{"compound": "MgCdHg2Te4", "space_group": "P3m1", "method": "HSE12", "unit cell volume (8 atoms) [Å³]": 277.7}
{"compound": "K2SnZn2Te4", "space_group": "C2/m", "method": "r2SCAN", "unit cell volume (18 atoms) [Å³]": 594.9, "volume per atom [Å³]": 33.05}
{"compound": "B20 CoGe", "method": "LDA", "unit cell volume [Å³]": 93.97, "number of formula units Z": 4}
{"compound": "Pd2Ni12CuAg", "space_group": "Cmmm", "method": "PBEsol", "unit cell volume [Å³]": 365.7, "number of formula units Z": 2}
{"compound": "V2AlC MAX phase", "space_group": "P6_3/mmc", "method": "r2SCAN", "unit cell volume (8 atoms) [Å³]": 94.62}
{"compound": "NbSnS4", "space_group": "P-6m2", "method": "LDA", "unit cell volume (Z = 1) [Å³]": 115.2}
{"compound": "Ga5BAs6", "space_group": "P3m1", "method": "GFN1-xTB (tight binding)", "unit cell volume (12 atoms) [Å³]": 265.9}
{"compound": "Ti2GeC MAX phase", "space_group": "P6_3/mmc", "method": "r2SCAN+D4", "unit cell volume [Å³]": 105.6, "number of formula units Z": 2, "volume per atom [Å³]": 13.20}